First-principles data

AgInTiS₃ [No. 63] was studied in r²SCAN, where its C11 equals 110 GPa, its C12 equals 29.8 GPa, its C13 equals 30.0 GPa, its C22 equals 65.9 GPa, its C23 equals 55.7 GPa and its C33 equals 144 GPa.
MgSi [No. 62] was studied in r²SCAN, where its C11 equals 103 GPa, its C12 equals 26.1 GPa, its C13 equals 45.4 GPa, its C22 equals 150 GPa, its C23 equals 42.0 GPa and its C33 equals 124 GPa.
Within r²SCAN, Fe₂NiZnN [No. 65] is found to have a C11 of 333 GPa, a C12 of 130 GPa, a C13 of 105 GPa, a C22 of 278 GPa, a C23 of 113 GPa and a C33 of 329 GPa.
Within r2SCAN+rVV10, Sb4S3 [R-3m] is found to have a C11 of 88.6 GPa, a C12 of 34.8 GPa, a C13 of 23.2 GPa, a C33 of 29.7 GPa, a C44 of 20.2 GPa and a C14 of -9.3 GPa.
Mg₁₄ZrSn [No. 38] was studied in r²SCAN, where its C44 equals 16.3 GPa, its C55 equals 19.4 GPa and its C66 equals 14.5 GPa.
HfAgZn₁₁ [No. 12] was studied in r²SCAN, where its C46 equals -0.9 GPa.
TaNbC [No. 156] was studied in r²SCAN, where its C11 equals 462 GPa, its C12 equals 162 GPa, its C13 equals 135 GPa, its C33 equals 488 GPa, its C44 equals 110 GPa and its C14 equals -43.1 GPa.
Ta2WRu [Fm-3m] was studied in r²SCAN, where its C11 equals 499 GPa, its C12 equals 153 GPa and its C44 equals 107 GPa.
Sc₈GeSe₄S₃ [No. 166] was studied in r²SCAN, where its C11 equals 162 GPa, its C12 equals 49.9 GPa, its C13 equals 62.0 GPa, its C33 equals 151 GPa, its C44 equals 72.7 GPa and its C14 equals -23.1 GPa.
Sc₂Ti₃TaN₆ [No. 12] was studied in r²SCAN, where its C46 equals 25.9 GPa.
Within r²SCAN, Zr₅Mn₄Zn [No. 123] is found to have a C11 of 164 GPa, a C12 of 34.8 GPa, a C13 of 71.0 GPa, a C33 of 120 GPa, a C44 of 69.7 GPa and a C66 of 38.5 GPa.
Within r²SCAN, DyFeGe₂ [No. 11] is found to have a C11 of 164 GPa, a C12 of 64.6 GPa, a C13 of 61.4 GPa, a C22 of 152 GPa, a C23 of 68.7 GPa and a C33 of 159 GPa.
Within r2SCAN+rVV10, Ba₂MgPd [No. 160] is found to have a C11 of 29.8 GPa, a C12 of 22.6 GPa, a C13 of 7.9 GPa, a C33 of 20.8 GPa, a C44 of 4.5 GPa and a C14 of 1.8 GPa.
Within r²SCAN, PtGaSi [P4/nmm] is found to have a C11 of 160 GPa, a C12 of 134 GPa, a C13 of 133 GPa, a C33 of 160 GPa, a C44 of 36.2 GPa and a C66 of 16.9 GPa.
Within r2SCAN+U, Ca₃Cr₂Si₄O₁₄ [No. 15] is found to have a C44 of 37.5 GPa, a C55 of 66.5 GPa, a C66 of 64.3 GPa, a C15 of 13.1 GPa, a C25 of 16.7 GPa and a C35 of 7.5 GPa.
Within r²SCAN, ZrTa2C [Cmmm] is found to have a C11 of 356 GPa, a C12 of 118 GPa, a C13 of 71.1 GPa, a C22 of 369 GPa, a C23 of 107 GPa and a C33 of 376 GPa.